Compound; Symmetry; System; Method; Remark; Result
Na2 Pt1 S2; #36; -; r2SCAN meta-GGA; -; "elastic stiffness C44 22.1 GPa; elastic stiffness C55 10.2 GPa; elastic stiffness C66 16.7 GPa"
Al2 Ir1; #62; -; r2SCAN meta-GGA; -; "wavelength of the reflectance dip 460 nm; dip reflectance 39 %"
Ir1 O4 Sc1; #14; -; HSE06 hybrid DFT; -; calculated energy band gap 1.20 eV
TaN (11-20) [P-62m] with a delafossite PtCoO2 (01-12) overlayer; -; -; r2SCAN+rVV10; -; shortest interatomic distance across the interface 1.88 Å
BaAl(BO3)F2 (barium aluminum borate difluoride); #190; Si_Al; DD-RSH-CAM; -; "trap level Et − Ev (-/+) 8.39 eV; trap depth Ec − Et (-/+) 2.56 eV"
Ba4 O10 Zr3; #139; -; r2SCAN meta-GGA; -; "vibrational frequency with the highest IR intensity 500 cm⁻¹; intensity of the strongest infrared line 4369 km/mol; IR intensity summed over all modes 21104 km/mol; highest polar longitudinal optical phonon frequency 685 cm⁻¹"
As2 Ca1 Ga2; #194; H_i; r2SCAN with HSE06 band edges; -; "trap level Et − Ev (-/0) 0.01 eV; trap depth Ec − Et (-/0) 0.47 eV"
Co1 Sc1 Si2 Ti1; #12; -; DFT-LDA; -; D(E) averaged from about 0.4 eV below to about 0.4 eV above EF 0.676 states/eV per atom
P2 Pd4 Pt3; #2; -; HSE06 hybrid DFT; -; calculated Eg (with SOC) 0.00 eV
C15H12N2OS; #2; -; r2SCAN+rVV10 shifted to the HSE06 gap; -; "calculated excess of the optical onset over the energy gap 0.38 eV; absorption threshold for vertical transitions at α = 10 μm⁻¹ 2.74 eV; 589 nm absorption coefficient due to k-conserving transitions 0.00 per μm; ideal solar cell efficiency η (thickness L = 0.5 μm, direct absorption) 5.2 %"
F7 Nb1 Xe1; #14; -; HSE06 hybrid DFT; -; calculated energy band gap 5.02 eV
Cd1 I4 Mg1; #10; two-dimensional crystal, 1-layer; r2SCAN meta-GGA; -; calculated energy band gap 2.77 eV
Ca5 O1 Se4; #119; -; HSE06 hybrid DFT; -; calculated energy band gap 3.76 eV
Hg1 S1 Te2 Zn2; #44; -; r2SCAN meta-GGA; -; hole eff. mass (directional harmonic avg.) 0.177 m₀
H1 La2 Li1 O3; #71; (011) surface plane, LiH-terminated, with O beneath, from the bulk band edges; HSE06 hybrid DFT; -; surface electron affinity 2.62 eV
Ni(111) on Sr-ended SrHfO3(010) (orthorhombic perovskite structure); -; -; r2SCAN+rVV10; this method failed a lab check: a work of adhesion's change between two substrates; "interface separation energy 1.27 J m⁻²; metal–substrate work of adhesion Wa (not exceeding 2σ_metal) 1.27 J m⁻²; equilibrium wetting angle θeq 119 °"